Computed values

| Compound | Symmetry | System | Functional | Remark | Result |
|---|---|---|---|---|---|
| BeMn3Se4 | R3m | - | AM05 | not the ground state | N(E) within ~0.2 eV of EF 0.286 states/eV per atom; DOS spin polarization near EF -77.64 %; maximum spin magnetic moment on a single atom 4.337 Bohr magnetons |
| Ti3TaNi2 | Fmm2 | on the lattice of Zr3TaNi2 | PBEsol | - | N(E) within ~0.2 eV of EF 1.477 states/eV per atom; Drude ħω_p (rms average over x, y and z) 2.108 eV; direction-averaged ρλ 18.94 10⁻¹⁶ Ω m² |
| Ti3Ir | Immm | - | LDA | - | N(E) within ~0.2 eV of EF 1.092 states/eV per atom; mean Fermi speed 2.702 10⁵ m/s |
| Ru6BSi2 | P-62m | - | PBEsol+SOC | - | N(E) within ~0.2 eV of EF 0.783 states/eV per atom |
| ScNbW4 | F-43m | - | mBEEF | - | N(E) within ~0.2 eV of EF 0.387 states/eV per atom |
| TaNi5 | Cmmm | - | r²SCAN | - | N(E) within ~0.2 eV of EF 0.795 states/eV per atom |
| CrFe2Pd2 | I4/mmm | - | LDA | doubtful: the result may owe much to the strain of another method's geometry | N(E) within ~0.2 eV of EF 1.171 states/eV per atom; DOS spin polarization near EF -16.15 %; maximum spin magnetic moment on a single atom 2.374 Bohr magnetons |
| AgRu7 | Fm-3m | - | r²SCAN | doubtful | N(E) within ~0.2 eV of EF 1.207 states/eV per atom |
| W2MoNi | P4/mmm | - | WC | - | N(E) within ~0.2 eV of EF 0.818 states/eV per atom; mean Fermi speed 5.251 10⁵ m/s |
| TiNbRuAl5 | P4/mmm | - | r2SCAN+rVV10 | - | N(E) within ~0.2 eV of EF 0.642 states/eV per atom |
| RuPt2 | Immm | - | PBEsol | - | N(E) within ~0.2 eV of EF 1.519 states/eV per atom; mean Fermi speed 3.587 10⁵ m/s |
| C49 hafnium digermanide | - | biaxially strained by -4.5% in the (010) plane | HSE06 | - | N(E) within ~0.2 eV of EF 0.256 states/eV per atom; E_strained − E_unstrained 67.02 meV atom⁻¹; ⟨σ∥⟩ (tension positive) -14.63 GPa |
| GeSi7C2 | Cm | - | PBEsol | - | N(E) within ~0.2 eV of EF 0.076 states/eV per atom |
| HfAgNiCu | Pmmm | in the HfRhNiCu lattice | MS-PBEl | - | N(E) within ~0.2 eV of EF 1.106 states/eV per atom; mean Fermi speed 2.734 10⁵ m/s; maximum spin magnetic moment on a single atom 0.000 Bohr magnetons |
| rubidium tetrafluoroaurate | P4/mmm | - | MS0 | - | N(E) within ~0.2 eV of EF 0.146 states/eV per atom |
| SrPdTl | P-62m | - | LDA | doubtful | N(E) within ~0.2 eV of EF 0.425 states/eV per atom |
| MnNi7 | Fm-3m | at 16 GPa | r²SCAN | - | N(E) within ~0.2 eV of EF 0.846 states/eV per atom; DOS spin polarization near EF -67.13 %; maximum spin magnetic moment on a single atom 3.436 Bohr magnetons |
| MoNi3Zn2 | P4/mmm | - | r2SCAN+rVV10 | - | N(E) within ~0.2 eV of EF 0.532 states/eV per atom |
| Mg2ZnSi | Amm2 | - | HSE06 | - | N(E) within ~0.2 eV of EF 0.244 states/eV per atom; mean Fermi speed 9.595 10⁵ m/s |
| CuNi2Sn | P4/mmm | - | TASK | - | N(E) within ~0.2 eV of EF 0.455 states/eV per atom; mean Fermi speed 5.642 10⁵ m/s |
| VTi2S3Se3 | P3m1 | - | TASK | - | N(E) within ~0.2 eV of EF 0.270 states/eV per atom; DOS spin polarization near EF 55.14 %; maximum spin magnetic moment on a single atom 1.639 Bohr magnetons |
| Mg5InZn | P4/mmm | - | optB86b-vdW | doubtful: the k-mesh, or the interpolation on it, may be too coarse | N(E) within ~0.2 eV of EF 0.418 states/eV per atom |
| (1 0 0)-oriented Rh3Pd surface | I4/mmm | 7.6 Å slab | r²SCAN | - | N(E) within ~0.2 eV of EF 1.798 states/eV per atom |
| ZrIr2Co | P4/mmm | biaxially strained by -3.6% in the (100) plane | r²SCAN | - | N(E) within ~0.2 eV of EF 0.789 states/eV per atom; mean Fermi speed 4.251 10⁵ m/s; E_strained − E_unstrained 55.80 meV atom⁻¹; ⟨σ∥⟩ (tension positive) -17.85 GPa |
| TiVMoRu | F-43m | - | SG4 | - | N(E) within ~0.2 eV of EF 0.719 states/eV per atom; mean Fermi speed 4.354 10⁵ m/s; Hill-averaged shear modulus GH 101.5 GPa; polycrystalline Young's modulus (Hill) 266.2 GPa; C11 421.5 GPa; C12 142.7 GPa |
| RuPdNi2 | P4/mmm | - | PBEsol | - | N(E) within ~0.2 eV of EF 1.720 states/eV per atom; mean Fermi speed 2.612 10⁵ m/s; Hill-averaged shear modulus GH 100.7 GPa; polycrystalline Young's modulus (Hill) 266.3 GPa; C11 345.8 GPa; C12 194.8 GPa |
| Sc5RuPd4 | P4/mmm | - | r²SCAN | - | N(E) within ~0.2 eV of EF 0.483 states/eV per atom |
| (0 1 0)-oriented BaPd5Ga2 surface | Immm | 10.6 Å slab | r²SCAN | doubtful | N(E) within ~0.2 eV of EF 0.334 states/eV per atom |
| FePt6Ni | P4/mmm | biaxially strained by -2% in the (001) plane | SCAN+rVV10 | - | N(E) within ~0.2 eV of EF 0.790 states/eV per atom; maximum spin magnetic moment on a single atom 3.473 Bohr magnetons |
| TiNi4S4 | I-42m | - | LDA | - | N(E) within ~0.2 eV of EF 0.748 states/eV per atom |
| ScTi3 | Cmcm | (001) surface, 9.3 Å film | TM | - | N(E) within ~0.2 eV of EF 1.541 states/eV per atom |
| (11-20)-oriented LaPtPdIn surface | R3m | 6.9 Å slab | rev-vdW-DF2 | - | N(E) within ~0.2 eV of EF 0.632 states/eV per atom |